| Compound | Symmetry | System | Functional | Remark | Highest-frequency Γ mode without LO–TO splitting [cm^-1] |
|---|---|---|---|---|---|
| As4S3O | P1 | +1.5% biaxial strain in the (001) plane | rVV10 | without LO-TO splitting | 456 |
| Ta5Au | Cmmm | - | HSE06 hybrid DFT | without LO-TO splitting | 184 |
| SrScAg₅ | I4̄m2, no. 119 | - | PET-OMat-S (machine-learned potential) | without LO-TO splitting | 223 |
| Mn₃Co₇ | P4/mmm, no. 123 | - | DFT (PBEsol) | not the ground state; doubtful; without LO-TO splitting | 302 |
| FeZr₆Cl₁₄ | Cmce, no. 64 | - | r2SCAN+rVV10 | without LO-TO splitting | 380 |
| NaMo₆Cl₁₃ | P1̄, no. 2 | - | r2SCAN+U+rVV10 | without LO-TO splitting | 391 |
| ScZrCo₄ | F4̄3m, no. 216 | - | DFT (PBEsol) | without LO-TO splitting | 324 |
| WMoO6 | R3m | +2% uniaxial strain along [0001], other dimensions held | HSE06 hybrid DFT | without LO-TO splitting | 1077 |
| yttrium orthoscandate (YScO₃) | P6₃cm, no. 185 | - | r2SCAN meta-GGA | without LO-TO splitting | 706 |
| alpha-elemental boron | R3̄m, no. 166 | - | r2SCAN meta-GGA | without LO-TO splitting | 1190 |
| Sr₂BiGaSe₅ | Cmc2₁, no. 36 | - | r2SCAN+rVV10 | without LO-TO splitting | 283 |
| Al4NP2As | P3m1 | - | PET-MAD-S 1.6 (machine-learned potential) | without LO-TO splitting | 721 |